Simulation summary

Rh₅Sr₂B₄ (space group Fmmm, No. 69) by DFT (r2SCAN) → superconducting gap Δ 0.95 meV, spread in the pairing gap Δ 100 %, λ_L 76 nm, coherence length ξ 50 nm, phonon-enhanced Sommerfeld coefficient 19 mJ/(K² mol of formula units), total DOS at the Fermi level (both spins) 0.43 per eV per atom
PdMgY (space group P6̄2m, No. 189) by DFT (r2SCAN) → superconducting gap Δ 0.40 meV, spread in the pairing gap Δ 28 %, λ_L 76 nm, coherence length ξ 98 nm, phonon-enhanced Sommerfeld coefficient 11 mJ/(K² mol of formula units), total DOS at the Fermi level (both spins) 0.94 per eV per atom
ZrTiTe4 (space group P2/m) by PBEsol+SOC → superconducting gap Δ 0.017 meV, λ_L 78 nm, coherence length ξ 4000 nm, phonon-enhanced Sommerfeld coefficient 8.8 mJ/(K² mol of formula units), total DOS at the Fermi level (both spins) 0.46 per eV per atom, plasma frequency 3.0 eV